DFT results

Compound & Functional & Remark & Result \\
\hline
trigonal BaMg2P2 (10-11) on tetragonal AgGaSe2 (110), fit 2 & r2SCAN+rVV10 & - & work per unit area to separate the interface into two free surfaces 0.675 J/m^2; minimum interfacial distance 2.38 angstrom; interfacial dipole -2.00 eV \\
Cmmm BiTi8O7(010) on P63/m Si3N4(10-10) & r2SCAN+rVV10 & this method failed a lab check: work of separation & work per unit area to separate the interface into two free surfaces 2.50 J/m^2 \\
cubic Na (110) on orthorhombic Ni2Ge (101), fit 3 & r2SCAN+rVV10 & - & work per unit area to separate the interface into two free surfaces 1.45 J/m^2; minimum interfacial distance 2.81 angstrom; work function difference (Na minus Ni2Ge) -2.01 eV \\
triclinic HfZrO4 (001) [baddeleyite (001)] on cubic Lu2O3 (100) & r2SCAN+rVV10 & - & work per unit area to separate the interface into two free surfaces 1.96 J/m^2; minimum interfacial distance 2.06 angstrom; interfacial dipole 0.09 eV \\
hexagonal Er (0001) on rhombohedral TlBiTe2 (0001) & r2SCAN+rVV10 & this method failed a lab check: work of separation & work per unit area to separate the interface into two free surfaces 1.83 J/m^2 \\
tetragonal CaCrO4 (100) on tetragonal Sr3SiO5 (101) & r2SCAN+rVV10 & - & work per unit area to separate the interface into two free surfaces 1.14 J/m^2; minimum interfacial distance 2.17 angstrom; interfacial dipole 0.988 eV \\
cubic ErSb (100) on monoclinic Ni3Sn4 (001) & r2SCAN+rVV10 & - & work per unit area to separate the interface into two free surfaces 1.25 J/m^2; minimum interfacial distance 2.60 angstrom; work function difference (ErSb minus Ni3Sn4) -0.30 eV \\
cubic PbS (111) on monoclinic NdCuS2 (001) & r2SCAN+rVV10 & - & work per unit area to separate the interface into two free surfaces 0.50 J/m^2; minimum interfacial distance 2.76 angstrom; interfacial dipole -0.61 eV \\
hexagonal AuSn (10-10) on tetragonal MnGa (001) & r2SCAN+rVV10 & - & work per unit area to separate the interface into two free surfaces 2.43 J/m^2; minimum interfacial distance 2.66 angstrom \\
cubic Na (110) on orthorhombic Ti2Se (100) & r2SCAN+rVV10 & - & work per unit area to separate the interface into two free surfaces 1.00 J/m^2; minimum interfacial distance 2.85 angstrom; work function difference (Na minus Ti2Se) -0.929 eV \\
hexagonal LaSeF (10-10) on hexagonal Li3N (10-10) & r2SCAN+rVV10 & - & work per unit area to separate the interface into two free surfaces 1.31 J/m^2; minimum interfacial distance 1.86 angstrom; interfacial dipole 1.37 eV \\
Pm-3m FeRh(111) on P6/mmm ZrB2(0001) & r2SCAN+rVV10 & - & work per unit area to separate the interface into two free surfaces 4.82 J/m^2; minimum interfacial distance 1.98 angstrom; work function difference (FeRh minus ZrB2) -1.46 eV \\